Simulation summary

Q: What does r2SCAN+rVV10, harmonic give for monoclinic K2Zn3SnAs4 (Cm, No. 8)?
A: The r²SCAN maximum phonon frequency ω_max is 260 cm-1, the frequency of the most unstable phonon mode from r2SCAN (negative, or 0 if all modes are stable) is 0 cm-1, the lowest optical phonon frequency ω_opt(Γ) in r2SCAN (< 0 if imaginary) is 44 cm-1, the centroid of the Sn-projected phonon DOS calculated with r2SCAN is 132 cm-1, the one-dimensional root-mean-square displacement of tin at 0 K from r2SCAN is 0.0395 Å and the Sn-sublattice mean force constant at the r2SCAN level is 156 N/m.

Q: What does r2SCAN+rVV10, harmonic give for Nd3Te4 (I-43d)?
A: The r²SCAN maximum phonon frequency ω_max is 137 cm-1, the frequency of the most unstable phonon mode from r2SCAN (negative, or 0 if all modes are stable) is 0 cm-1, the lowest optical phonon frequency ω_opt(Γ) in r2SCAN (< 0 if imaginary) is 39 cm-1, the centroid of the Te-projected phonon DOS calculated with r2SCAN is 100 cm-1, the one-dimensional root-mean-square displacement of tellurium at 0 K from r2SCAN is 0.0391 Å and the Te-sublattice mean force constant at the r2SCAN level is 83 N/m.